First-principles data

| formula | space group | theory | DOS at EF [per eV per atom] |
|---|---|---|---|
| orthorhombic Ag14ZnSn | Amm2, no. 38 | DFT (r2SCAN) | 0.29 |
| monoclinic Pt7Zn3 | C2/m, no. 12 | DFT (r2SCAN) | 0.62 |
| monoclinic VCoRh | Cm, no. 8 | DFT (r2SCAN) | 0.67 |
| CaRuGa4 | Pmma | DFT (r2SCAN) | 0.47 |